Simulation summary

crystal  symmetry  theory  remark  result
sigma-W2Re3  -  r²SCAN  -  cell volume V 460.8 Å³; number of formula units Z 6
SrFe2TiO6  R32, #155  AM05  not the ground state  cell volume V (hexagonal axes, Z = 3) 314.6 Å³
Y4Sb3Se  Pmm2, #25  GGA-PBEsol  -  cell volume V 225.5 Å³; number of atoms in the cell 8
D019 Fe3Ga  P63/mmc  r²SCAN  -  cell volume V (Z = 2) 97.60 Å³
Cs2RbRhF6  R-3, #148  GGA-PBEsol  -  cell volume V (hexagonal axes, 30 atoms) 583.1 Å³
Sn2Si4C3Ge3  P3m1  GGA-PBEsol  -  cell volume V (Z = 1) 209.3 Å³
2H-ZnSe  -  HSE  -  cell volume V 92.73 Å³; number of atoms in the cell 4
BaMgAg2Al  I-4m2, #119  r²SCAN  -  cell volume V 250.5 Å³; number of atoms in the cell 10